DFT results

compound  space group  functional  remark  result
Ge3SiO8  P2/m  rigid-ion Morse (force field)  -  unit-cell volume (12 atoms) 109.6 Å³
ErOHSe  P21/m, monoclinic  r2SCAN+rVV10  -  unit-cell volume 127.6 Å³; number of atoms in the cell 8
VSO4·H2O  C2/c, monoclinic  r2SCAN  -  unit-cell volume 366.5 Å³; number of atoms in the cell 36
Ti2SSeTe2  R3m  r2SCAN+rVV10  -  unit-cell volume (hexagonal axes) 435.0 Å³; number of atoms in the cell 18
Cu2IrMg4  R-3m, rhombohedral  MACE-MPA-0 (machine-learned potential)  -  unit-cell volume (hexagonal axes) 363.1 Å³; number of atoms in the cell 21
Zr4NbAgIn2  I4/mcm  r2SCAN  -  unit-cell volume (32 atoms) 686.7 Å³
Cs3Sb2Br9  P-3m1  BLYP  -  unit-cell volume 632.7 Å³; number of atoms in the cell 14
YSi2Ge2  P-3m1, trigonal  PBEsol  -  unit-cell volume (5 atoms) 97.87 Å³
ZrHfCN  P3m1, trigonal  r2SCAN  -  unit-cell volume 49.34 Å³; number of atoms in the cell 4; volume per atom 12.33 Å³
Cs  P63/mmc  CHGNet 0.3.0 (machine-learned potential)  -  unit-cell volume 238.4 Å³; number of atoms in the cell 2
LiFe2O2N  Cmc21  PBE  -  unit-cell volume (Z = 4) 274.8 Å³
C6HF5O  Cc, monoclinic  r2SCAN+D3(BJ)  -  unit-cell volume (156 atoms) 1722 Å³
PtTa3B4  Pmmm, orthorhombic  optPBE-vdW  -  unit-cell volume 89.98 Å³; number of formula units Z 1
RbH8AlN4  P4/n, tetragonal  PBEsol  -  unit-cell volume 264.6 Å³; number of formula units Z 2; volume per atom 9.449 Å³
ZrNpBa2O6  C2/m, monoclinic  r2SCAN  -  unit-cell volume 318.6 Å³; number of atoms in the cell 20; volume per atom 15.93 Å³
Bi3SbAsO4Cl  P1  PBE  -  unit-cell volume (Z = 1) 196.5 Å³; volume per atom 19.65 Å³
EuBaSiO4  Cm, monoclinic  PBE  -  unit-cell volume 449.1 Å³; number of atoms in the cell 28
AuBiH2F2  R3m, rhombohedral  PBE+D3(BJ)  doubtful  unit-cell volume (hexagonal axes, Z = 3) 274.5 Å³
CdSb-type ZnSb  -  B3LYP  -  unit-cell volume 421.0 Å³; number of formula units Z 8; volume per atom 26.31 Å³
PbThI6  P-31c, trigonal  PBEsol  -  unit-cell volume (Z = 2) 699.1 Å³
β-Sn  I41/amd, tetragonal  OFR2  -  unit-cell volume 107.5 Å³; number of atoms in the cell 4
CoTiSi  Pnma, orthorhombic  PET-MAD-S 1.6 (machine-learned potential)  -  unit-cell volume (Z = 4) 153.5 Å³; volume per atom 12.80 Å³
ZrHfCo4SiGe3  Amm2, orthorhombic  LDA  -  unit-cell volume (20 atoms) 271.9 Å³; volume per atom 13.59 Å³
Al2YbS4  Cccm, orthorhombic  r2SCAN  -  unit-cell volume (28 atoms) 605.1 Å³
Y4GeS3  R-3m  r2SCAN  -  unit-cell volume (hexagonal axes, Z = 3) 537.1 Å³; volume per atom 22.38 Å³
Ni2B  I4/mcm  LDA  -  unit-cell volume 99.38 Å³; number of formula units Z 4
AuPSe  Pnma, orthorhombic  r2SCAN  -  unit-cell volume (Z = 4) 265.9 Å³
Al2CdSe2S2  R-3m, rhombohedral  HSE06+D3  -  unit-cell volume (hexagonal axes) 471.2 Å³; number of atoms in the cell 21
MgBi2O6  P321, trigonal  r2SCAN  -  unit-cell volume (27 atoms) 345.1 Å³; volume per atom 12.78 Å³
AlPd2  C2/m, monoclinic  r2SCAN  -  unit-cell volume 173.2 Å³; number of atoms in the cell 12; volume per atom 14.44 Å³
SnZnNa2S4  I-42m, tetragonal  PET-MAD-S 1.6 (machine-learned potential)  -  unit-cell volume (Z = 2) 397.0 Å³
Al2Ga2Ca  P4/nmm, tetragonal  r2SCAN  -  unit-cell volume (10 atoms) 200.3 Å³